First-principles data

According to GGA-PBEsol, trigonal Sr2SH2 (P-3m1) (+6.75% shear strain between [1-100] and [0001]) has a strong-absorption onset (α = 10 μm⁻¹) of 3.091 eV, a R(589 nm) of 15.63 %, an optical constant n at 589 nm of 2.308, an Im(ñ) at 589 nm of 0.000, an optical constant n at 193 nm of 2.070 and an Im(ñ) at 193 nm of 1.437.
According to r²SCAN, tetragonal Zr2Pd2AlSb (I-42d) (remark: signs depend on the cell's orientation) has a piezoelectric charge coefficient d14 of -4.4 pC/N and a piezoelectric charge coefficient d36 of -3.8 pC/N.
According to r²SCAN, monoclinic BaLa2WO7 (P21/c) has a distance to the convex hull of 0.0 meV per atom, an atomisation energy per atom of 6.71 eV atom⁻¹, a crystal density of 7.30 g/cm^3 and a formation enthalpy with spin-orbit coupling of -3.276 eV atom⁻¹.
According to r2SCAN+rVV10, the (105) surface of SrZnBi2 (I4/mmm) has a surface energy γ of 0.60 J m-2.
According to HSE06+D3, zinc-blende GaP (F-43m) has a formation energy of -0.51 eV atom⁻¹. Measurements on it find a formation enthalpy of -102.5 kJ/mol (zincblende, 300 K).
At the r²SCAN level, Sr2NbWN5 (Cmc21) (at 300 K) shows a median free path of the heat carriers of 20 nm, a median speed of heat-carrying phonons of 2.5 km s⁻¹ and a median relaxation time τ of the heat carriers of 7.7 ps.
At the r²SCAN level, monoclinic ordered AlP0.5As0.5 (C2/m) (remark: without LO-TO splitting) shows a highest Γ-point phonon frequency of 460 cm⁻¹.
At the r2SCAN+U level, monoclinic KMn2O(HPO4)(PO4) (P21/m) shows an elastic shear modulus of 34.1 GPa, a modulus of elasticity of 89.9 GPa, a transverse contraction ratio of 0.32, a crystal density of 3.24 g/cm^3, a bulk modulus (K) of 80.3 GPa and an elastic anisotropy (universal index) of 2.5.
According to r2SCAN+rVV10, monoclinic Ag2VF8 (C2/m) has a stiffness coefficient c44 of 4.9 GPa, a stiffness coefficient c55 of 16.1 GPa, a stiffness coefficient c66 of 0.4 GPa, a stiffness coefficient c15 of -9.0 GPa, a stiffness coefficient c25 of 0.3 GPa and a stiffness coefficient c35 of -27.9 GPa.
According to r²SCAN, monoclinic Ag3RuF6 (P21/c) has an occupation n_4d per Ag atom of 9.9, an occupied Ag 4d band centre relative to the VBM of -2.35 eV, an occupation n_4d per Ru atom of 6.1, an occupied Ru 4d band centre relative to the VBM of -2.28 eV, an occupation n_2p per F atom of 5.6 and an occupied F 2p band centre relative to the VBM of -5.66 eV.
At the r²SCAN level, a (111) slab of cubic Mn3GeC (Pm-3m) (C termination above Mn3Ge) shows an E_vac − E_F of 4.94 eV.
According to r²SCAN, monoclinic Ca2PtZn2 (C2/m) has an avg. Bader charge (Ca) of 1.36 e, an avg. Bader charge (Pt) of -1.70 e and an avg. Bader charge (Zn) of -0.51 e.
According to PBEsol+SOC, half-Heusler MgNiSb has a median phonon energy weighted by contribution to the resistivity at 77 K of 16 meV.
According to r²SCAN, Rh5CuIn4 (P4/mmm) has a plasma energy ħω_p of 3.75 eV, an RMS Fermi velocity of 4.55 ×10⁵ m/s, a ρ·λ of 18.7 ×10⁻¹⁶ Ω m², a ħω_p,min of 2.81 eV, a highest plasma frequency ω_p in any direction of 4.14 eV and a figure of merit ρλ along the optimal transport axis of 15.3 ×10⁻¹⁶ Ω m².
At the r²SCAN level, monoclinic Na3Sc2PaSe6 (C2/m) shows a NN Sc–Se separation of 2.76 angstrom, a NN Pa–Se separation of 2.87 angstrom and a NN Na–Se separation of 2.93 angstrom.
At the r2SCAN+U+rVV10 level, NiAl2Cl8 (C2/c) (at 300 K) shows a lattice heat conductivity of 0.89 W/(m·K), an isotopically pure lattice thermal conductivity of 0.90 W/(m·K), a lattice thermal conductivity at a crystallite size of 100 nm of 0.78 W/(m·K), a phononic thermal diffusivity of 0.59 mm²/s, an isochoric heat capacity per unit volume of 1.51 MJ/(m³ K) and an anharmonic phonon linewidth as a percentage of phonon frequency (weighted by heat capacity) of 3.1.